When an O vacancy in orthorhombic Ti<sub>2</sub>BaO<sub>5</sub> (#62) (site 4c at 0.27 0.25 0.72) is calculated with r2SCAN with HSE06 band edges (remark: further charges may be stable), the free-to-bound emission linewidth at room temperature (hole capture in charge state +1) is 0.61 eV.
We ran a hydrogen-like model (on r2SCAN's band mass) on Ag in an interstitial position in tetragonal ordered Cd<sub>0.75</sub>Zn<sub>0.25</sub>Te (#121) (remark: a hydrogen-like estimate) and found that its donor level below the CBM is 0.01 eV and its depth of the defect's deepest level from the nearer band edge is 0.01 eV.
We ran r2SCAN-L on cubic YKCs<sub>2</sub>Br<sub>6</sub> (#225) (remark: doubtful) and found that its hole eff. mass (directional harmonic avg.) is 2.064 m_e.
We ran r²SCAN on tetragonal Zn<sub>2</sub>V<sub>5</sub> (#139) and found that its principal component of the electric field gradient at the zinc site is -2.89 ×10²¹ V/m², its η<sub>Q</sub>(Zn) is 0.15, its Zn quadrupolar coupling constant C<sub>Q</sub> (absolute value) is 8.52 MHz and its highest NQR transition frequency for Zn is 2.54 MHz.
We ran GLLB-SC on monoclinic C<sub>5</sub>H<sub>4</sub>Br<sub>2</sub>OS<sub>2</sub> (#15) (at 4 GPa) and found that its hole eff. mass (directional harmonic avg.) is 0.799 m_e.
When monoclinic PbCa<sub>5</sub>Te<sub>6</sub> (#12) is calculated with r2SCAN+rVV10, the number of electrons in occupied 6s states per Pb atom is 2.0, the occupied Pb 6s band center relative to the valence band maximum is -6.96 eV, the number of electrons in occupied 6p states per Pb atom is 1.8, the number of electrons in occupied 5s states per Te atom is 1.8, the occupied Te 5s band center relative to the valence band maximum is -10.00 eV and the number of electrons in occupied 5p states per Te atom is 5.2.
We ran MS-B86bl on rhombohedral ordered In<sub>0.5</sub>GaAl<sub>0.5</sub>O<sub>3</sub> (#148) (remark: doubtful: the cell isn't fully relaxed) and found that its hole eff. mass (directional harmonic avg.) is 1.922 m_e.
When Sc4InAl3 (Pmma) is calculated with r²SCAN, the magnetization M is 0.00 μB per atom.